| crystal | functional | remark | zero-frequency relative permittivity of the film's bulk crystal in the out-of-plane direction | clamped-ion bulk permittivity of the film material in the film thickness direction |
|---|---|---|---|---|
| R-3c AlF3(10-14) on Fm-3m Ir(110) | r2SCAN+rVV10 | this method missed its lab check | 4.94 | 1.98 |